DFT results

Zr3Rh2Pd (P4/mmm) / r²SCAN / optical dielectric constant (real part, 633 nm): -6.7 / absorptive part ε2 of the complex permittivity for 633 nm light: 9.9
Bi₈Se₃ (R3̄m, no. 166) / r2SCAN+rVV10 / optical dielectric constant (real part, 633 nm): 14 / absorptive part ε2 of the complex permittivity for 633 nm light: 32